Calculated properties

When SnSi3 (P3m1) is calculated with optB88-vdW, the volume of the unit cell is 96.16 Å³ and the number of atoms in the cell is 4.
We ran r2SCAN on Fe4CoRh3 (P4/mmm) and found that its cell volume (Z = 1) is 103.3 Å³.
When Nd$_{3}$N$_{2}$ (P-3m1, no. 164) is calculated with r2SCAN, the volume of the conventional unit cell (Z = 1) is 107.7 Å³ and the volume per atom is 21.53 Å³.
When Ca2(O2)F2 (P-3m1) is calculated with r²SCAN+rVV10, the unit cell volume is 80.88 Å³ and the number of atoms in the cell is 6.
We ran PBE+D3(BJ) on ordered NbWS$_{2.5}$Te$_{0.5}$Se (Pm, no. 6) and found that its unit cell volume (12 atoms) is 235.6 Å³.
We ran PET-MAD-S 1.6 (machine-learned potential) on Cd$_{6}$Zr (Fm-3m, no. 225) and found that its unit cell volume is 672.1 Å³ and its number of atoms in the cell is 28.
When Re$_{3}$Ge$_{3}$As$_{4}$ (Im-3m, no. 229) is calculated with r2SCAN, the unit-cell volume (Z = 4) is 676.8 Å³.
We ran PET-MAD-S 1.6 (machine-learned potential) on SnInAg$_{2}$ (P4/mmm, no. 123) and found that its unit cell volume (Z = 1) is 83.61 Å³.
We ran PBEsol on ScHfAu4Si2 (Amm2) and found that its cell volume is 273.8 Å³ and its number of atoms in the cell is 16.
We ran r2SCAN on Nb$_{3}$Li$_{2}$NaO$_{6}$ (Cm, no. 8) and found that its cell volume V (Z = 2) is 243.9 Å³.
When CoYSi$_{3}$ (I4mm, no. 107) is calculated with PBEsol, the unit-cell volume (Z = 2) is 152.5 Å³.
We ran PET-OMAD-S (machine-learned potential) on FeB-type ZrSi and found that its unit cell volume (8 atoms) is 138.3 Å³.
When Al$_{2}$WTi$_{3}$ (P-3m1, no. 164) is calculated with r2SCAN, the volume of the unit cell (6 atoms) is 95.64 Å³ and the volume per atom is 15.94 Å³.
We ran r2SCAN on Cu7As (Fm-3m) and found that its cell volume (32 atoms) is 387.2 Å³.
When Ca$_{2}$Sr$_{2}$Li$_{2}$Ge$_{2}$Te$_{4}$Se$_{3}$ (P1, no. 1) is calculated with r²SCAN+rVV10, the cell volume (Z = 1) is 412.5 Å³.
We ran r2SCAN on Ni$_{5}$MgSc$_{6}$ (Cmmm, no. 65) and found that its unit cell volume is 397.0 Å³, its number of atoms in the cell is 24 and its volume per atom is 16.54 Å³.
We ran ωB97X on MgKSbCl$_{6}$ (P312, no. 149) and found that its volume of the conventional unit cell (9 atoms) is 263.8 Å³.
When AlCa$_{4}$ (Ibam, no. 72) is calculated with r2SCAN, the volume of the unit cell is 751.4 Å³ and the number of atoms in the cell is 20.
When HfPt2 (I4/mmm) is calculated with LAK, the unit cell volume is 106.8 Å³ and the number of formula units Z is 2.
When Ba2LaGaO5 (Ima2) is calculated with r2SCAN, the cell volume V is 585.7 Å³ and the number of atoms in the cell is 36.
When KTlCO3 (C2/c) is calculated with r²SCAN+rVV10, the conventional cell volume is 379.0 Å³, the number of atoms in the cell is 24 and the volume per atom is 15.79 Å³.
We ran PBE on ZrTi3N4 (C2/m) and found that its volume of the conventional unit cell is 164.3 Å³ and its number of atoms in the cell is 16.
When WN (Pm-3m, no. 221) is calculated with LDA, the volume of the conventional unit cell is 67.68 Å³, the number of atoms in the cell is 6 and the volume per atom is 11.28 Å³.
We ran PET-OMAD-S (machine-learned potential) on InGaO$_{3}$ II and found that its conventional cell volume (10 atoms) is 115.8 Å³.